First-principles data

PET-OMat-S (machine-learned potential) predicts that the (0001) face of hcp Hf (7.5 Å film) has an E$_{surf}$ of 1.85 J m⁻².

r2SCAN gives the (0001) surface of Sc3N (R-3m) an E$_{surf}$ of 1.32 J m⁻².

r²SCAN+rVV10 predicts that the (1 1 $\bar{1}$) face of monoclinic La$_2$SnO$_5$ (C2/c, monoclinic) has an E$_{surf}$ of 0.97 J m⁻².

r2SCAN gives the (111) surface of NiCd (Fd-3m) an E$_{surf}$ of 1.03 J m⁻².

r²SCAN+rVV10 gives the (0001) face of trigonal SnTe$_2$ (P$\bar{3}$m1, trigonal) an E$_{surf}$ of 0.16 J m⁻².

r2SCAN gives the (0001) face of dolomite (CaMg(CO$_3$)$_2$) (a half layer of Mg termination above CO$_3$) an E$_{surf}$ of 1.00 J m⁻².

r2SCAN gives the (0 1 0) face of orthorhombic Ca$_3$Pd$_2$Zn$_9$ (Immm, orthorhombic) an E$_{surf}$ of 0.95 J m⁻².

r2SCAN predicts that the (01$\bar{1}$2) face of rhombohedral Sr$_4$Ga$_6$O$_{12}$(O$_2$) (R3, rhombohedral) has an E$_{surf}$ of 1.06 J m⁻².

HSE06 gives the (100) surface of Rb2NiS2 (Immm) (10.3 Å film) (remark: doubtful: it includes the strain energy of another functional's geometry) an E$_{surf}$ of 0.74 J m⁻².

r²SCAN+rVV10 gives the (1 0 1) face of orthorhombic Cs$_2$GeCl$_4$ (P2$_1$2$_1$2, orthorhombic) an E$_{surf}$ of 0.19 J m⁻².

r2SCAN predicts that the (110) surface of Sc2CuAu (Fm-3m) (ending in Sc2CuAu over Sc2CuAu) has an E$_{surf}$ of 1.31 J m⁻².

MACE-MPA-0 (machine-learned potential) gives the (1 0 0) face of tetragonal ZrPS (P4/nmm, tetragonal) (8.9 Å film) an E$_{surf}$ of 0.94 J m⁻².

r2SCAN predicts that the (1 0 0) face of triclinic Zn$_8$Ga$_3$CrO$_8$N$_4$ (P1, triclinic) has an E$_{surf}$ of 1.25 J m⁻².

r2SCAN predicts that the (0 0 1) face of orthorhombic Sr$_3$MgIn (Cmcm, orthorhombic) (8.7 Å film) has an E$_{surf}$ of 0.52 J m⁻².

r2SCAN gives the (100) surface of V4FeGe3 (I4/mcm) (9.4 Å film) (remark: doubtful) an E$_{surf}$ of 2.30 J m⁻².

HSE06 predicts that the (0 1 0) face of orthorhombic UReB$_4$ (Cmmm, orthorhombic) (13.9 Å film) (remark: doubtful: it includes the strain energy of another functional's geometry) has an E$_{surf}$ of 2.95 J m⁻².

r2SCAN predicts that the (101) surface of Y4ZnAl (P4/mmm) (10.1 Å film) has an E$_{surf}$ of 1.36 J m⁻².

r2SCAN gives the (10$\bar{1}$3) face of trigonal V$_2$Mn$_4$Al$_3$ (P$\bar{3}$m1, trigonal) an E$_{surf}$ of 1.87 J m⁻².

PBEsol predicts that the (100) surface of NiAu5 (C2/m) (17.5 Å film) has an E$_{surf}$ of 1.17 J m⁻².

r2SCAN predicts that the (1 0 0) face of tetragonal ThCuAsO (P4/nmm, tetragonal) (3.9 Å film) has an E$_{surf}$ of 1.20 J m⁻².

r²SCAN+rVV10 gives the (1 0 0) face of monoclinic LuPS$_4$ (P2$_1$/c, monoclinic) (S termination above S and S) an E$_{surf}$ of 0.13 J m⁻².

r2SCAN gives the (10$\bar{1}$0) face of hexagonal Nb$_3$Mn$_3$ZnSi$_2$ (P$\bar{6}$, hexagonal) an E$_{surf}$ of 2.33 J m⁻².

r²SCAN+rVV10 gives the (110) surface of chalcopyrite InAlAs2 (I-42d) (ending in As over InAl) an E$_{surf}$ of 0.83 J m⁻².

optB86b-vdW gives the (001) surface of HfTe3 (P21/m) an E$_{surf}$ of 0.22 J m⁻².